- Ta₆FeSb₂ (tantalum iron antimonide) (space group P-62m): HSE06 formation energy 0.02 eV per atom